Simulation summary

Formula, Space group, Method, Remark, Result
orthorhombic ZnTa₂O₆, Imm2, r2SCAN, signs depend on the cell's orientation, ionic contribution to the clamped EO tensor element r33 11.5 pm/V; ionic contribution to the clamped EO tensor element r42 -13.3 pm/V; ionic contribution to the clamped EO tensor element r51 4.14 pm/V; ionic contribution to the clamped EO tensor element r23 0.37 pm/V; ionic contribution to the clamped EO tensor element r13 0.33 pm/V
cubic Al₄SbAs₃, P4̄3m, r²SCAN and r²SCAN+rVV10, signs depend on the cell's orientation, ionic contribution to the clamped EO tensor element r41 -0.71 pm/V